First-principles data

When C2 Sc1 W1 in R-3m is calculated with r²SCAN, from the Fermi surface, the mean plasma energy ħω_p is 5.22 eV.

We ran r²SCAN, from the Fermi surface on Co2 Ni15 Sc2 in R-3m and found that its mean plasma energy ħω_p is 3.33 eV.

When C2 Cu1 Zn3 in P3m1 is calculated with r²SCAN, from the Fermi surface, the mean plasma energy ħω_p is 6.14 eV.

We ran r²SCAN+rVV10, from the Fermi surface on Nb3 S2 in I4/mmm and found that its mean plasma energy ħω_p is 4.47 eV.